Ba5In5Si [P-6m2]
functional: r2SCAN
K_0: 30 GPa

Mg₆ZrO₈ [Fm3̄m], zirconium-on-magnesium antisite defect (Zr_Mg)
functional: r²SCAN with HSE06 band edges
remark: The perfect crystal gains by a distortion that a defect or a carrier set off in another calculation, so it is probably unstable at 0 K, and these numbers are for the undistorted form
free-to-bound emission linewidth at 300 K (hole capture in charge state +1): 0.78 eV

YRh₂Zn₄(100) surface [P4₂/mnm], 7.4 Å thick film
functional: r2SCAN
electron work function: 3.99 eV

TlNpTiCl₆ [P3̄1c]
functional: r²SCAN+U
EFG V_zz (Cl): -4.98 ×10²¹ V/m²
asymmetry parameter of the electric field gradient at Cl: 0.42
Cl quadrupolar coupling magnitude: 9.85 MHz
highest nuclear quadrupole resonance frequency of chlorine: 5.06 MHz

Mn₃OF₅ [P1]
functional: r²SCAN+U
mean Bader effective charge Q_B of Mn: 1.75 e
mean Bader effective charge Q_B of O: -1.18 e
mean Bader effective charge Q_B of F: -0.81 e

YNiMn [Pmma]
functional: MACE-MPA-0 (machine-learned potential)
remark: doubtful: it relaxed to a cell whose proportions differ from the given one's by over 8%
K_0: 84 GPa

Ca₂Pd₃Ag [P6₃/mmc]
functional: r2SCAN
spectral reflectance R(λ) at 450 nm: 53 %
spectral reflectance R(λ) at 550 nm: 51 %
spectral reflectance R(λ) at 633 nm: 52 %
spectral reflectance R(λ) at 650 nm: 53 %

Ba₄O₃ [R3̄m]
functional: r²SCAN+rVV10
calculated bandgap: 0.00 eV

K₃LiNiO₄ [C2/c]
functional: r²SCAN+U
calculated smallest direct gap: 0.65 eV

WMnB [Pmma]
functional: r2SCAN
density of states at the Fermi level with spin-orbit coupling: 0.45 per eV per atom
binding energy per atom relative to free atoms (SOC included): 5.97 eV per atom

ErZnAsO [P4/nmm], electrons
functional: r²SCAN+SOC
Seebeck coefficient at 900 K and a carrier concentration of 1e+18 cm⁻³: -778 μV/K
Seebeck coefficient at 900 K and a carrier concentration of 1e+19 cm⁻³: -584 μV/K
Seebeck coefficient at 900 K and a carrier concentration of 1e+20 cm⁻³: -387 μV/K
Seebeck coefficient at 900 K and a carrier concentration of 1e+21 cm⁻³: -201 μV/K

orthorhombic GeS, electrons
functional: HSE06+SOC
Seebeck coefficient at 900 K and a carrier concentration of 1e+18 cm⁻³: -707 μV/K
Seebeck coefficient at 900 K and a carrier concentration of 1e+19 cm⁻³: -509 μV/K
Seebeck coefficient at 900 K and a carrier concentration of 1e+20 cm⁻³: -312 μV/K
Seebeck coefficient at 900 K and a carrier concentration of 1e+21 cm⁻³: -128 μV/K

NaBaTiTaO₆ [F4̄3m]
functional: HSE06
average volume per atom: 12.4 A^3/atom

Mg₃MnAu₄ [P4/mmm]
functional: r2SCAN
mean ε2 over 800–2500 nm (interband only, no Drude term): 37

double perovskite Sr₂YRuO₆, temperature: 600 K
functional: r2SCAN
cubic force at classical thermal amplitudes (% of harmonic): 21
percentage contribution of four-phonon processes to the scattering of heat-carrying phonons: 17
100 × κ_C/(κ_P + κ_C): 31

RbBS₃ [P2₁/c], temperature: 300 K
functional: r2SCAN
median v_g of heat-carrying phonons along the κ_max direction: 1.8 km/s
median relaxation time of heat-carrying phonons along the highest-κ direction: 1.9 ps

BaCo₂(P₂O₇)₂ [P1̄]
functional: r²SCAN+U
mean Bader effective charge Q_B of Ba: 1.72 e
mean Bader effective charge Q_B of Co: 1.90 e
mean Bader effective charge Q_B of P: 3.88 e
mean Bader effective charge Q_B of O: -1.50 e

Cd₄ZnTe₅ [R3m]
functional: r²SCAN+SOC
remark: The undoped crystal's own electrons and holes change the coefficient by 10 μV/K or more up to 10¹⁸ per cm³ at 900 K, and the second set's often at heavier doping and lower temperature too. Those values hang on the gap, and on giving electrons and holes the same relaxation time. r2SCAN usually makes a gap too narrow. HSE06 gives these bands a gap of 1.28 eV
undoped electrical conductivity over relaxation time along the a axis at 600 K: 0.00038 ×10¹⁸ per Ω m s
undoped electrical conductivity over relaxation time along the a axis at 900 K: 0.014 ×10¹⁸ per Ω m s

SrCaSn₂O₆ [Pmn2₁]
functional: r2SCAN
rms atomic displacement of strontium per Cartesian direction at 0 K: 0.039 Å
rms atomic displacement of calcium per Cartesian direction at 0 K: 0.049 Å
rms atomic displacement of tin per Cartesian direction at 0 K: 0.029 Å
rms atomic displacement of oxygen per Cartesian direction at 0 K: 0.057 Å

VPt₃ [Pm3̄m]
functional: PBEsol
electrical resistivity at 300 K: 16.0 micro-ohm cm

La₂Ir₄Ga₃Ge [P4̄m2]
functional: r2SCAN
ω_p: 3.66 eV
rms band velocity at the Fermi level: 4.20 ×10⁵ m/s
resistivity–mean free path product (ρλ): 16.7 ×10⁻¹⁶ Ω m²
ħω_p,min: 2.59 eV
highest plasma frequency ω_p in any direction: 4.09 eV
figure of merit ρλ along the optimal transport axis: 13.6 ×10⁻¹⁶ Ω m²

Sr3Pd2Ga4 [C2/m]
functional: r2SCAN
elastic modulus c11: 80.0 GPa
elastic modulus c12: 40.1 GPa
elastic modulus c13: 33.2 GPa
elastic modulus c22: 104 GPa
elastic modulus c23: 41.0 GPa
elastic modulus c33: 85.2 GPa

Nb₅Sn [Cmmm]
functional: r2SCAN
average volume per atom: 18.5 A^3/atom

Y₂Cu₂SnGe [P3m1]
functional: r2SCAN
abs. cross section per particle volume (small sphere in water, 400–700 nm): 14 μm²/μm³
abs. cross section per particle volume (small sphere in water, 700–1350 nm): 2.5 μm²/μm³

Y₂ScTiO₆ [R3̄]
functional: LDA+U
magnetization M: 0.10 μB per atom

SrBiO₂Br [Cmcm], temperature: 600 K
functional: r2SCAN
cubic force at classical thermal amplitudes (% of harmonic): 23
percentage contribution of four-phonon processes to the scattering of heat-carrying phonons: 20
100 × κ_C/(κ_P + κ_C): 11

CsGaSe₃ [P2₁/c], phosphorus incorporated on the selenium sublattice (P_Se), at (0.05, 0.68, 0.86) on a 4e lattice site
functional: r²SCAN+rVV10 with HSE06 band edges
zero-phonon line energy E_ZPL for capture of an electron by the defect with charge 0: 1.89 eV
lattice relaxation energy for electron capture by the 0 charge state: 1.18 eV
avg. phonon energy (e⁻ capture at q = 0): 14 meV
lower bound on the Huang–Rhys factor S for electron capture in charge state 0: 82.3
classical electron capture barrier for charge state 0: 0.11 eV
peak photon energy emitted if electron capture by the 0 charge state is radiative: 0.71 eV

Cu2Br3 [Imm2]
functional: r²SCAN+rVV10
formation energy per atom: -0.39 eV per atom

LaIrPtIn₅ [Imm2]
functional: r2SCAN
EFG V_zz (La): 19.0 ×10²¹ V/m²
asymmetry parameter of the electric field gradient at La: 0.34
La quadrupolar coupling magnitude: 94.5 MHz
highest nuclear quadrupole resonance frequency of lanthanum: 20.0 MHz

Bi2MgTiO6 [P1]
functional: r2SCAN
first-order pressure coefficient of the electronic gap: -56.5 meV/GPa
calculated volumetric deformation potential of the energy gap: 2.77 eV
calculated hydrostatic deformation potential of the lowest direct gap (dE/d ln V): 1.46 eV
bulk modulus −V(∂P/∂V): 49.0 GPa

CrF₃ [Fd3̄m]
functional: r²SCAN+U
formation energy per atom: -3.02 eV per atom
measured: CrF3 (hexagonal, R-3c): formation enthalpy -1159 kJ/mol (298 K)

monolayer HfS₂ in contact with Al(110)
functional: r²SCAN+rVV10 with HSE06 band edges
remark: this method failed a lab check: a barrier's change between two contacts, against spectra
electron barrier height: 0.272 eV
hole barrier height: 1.781 eV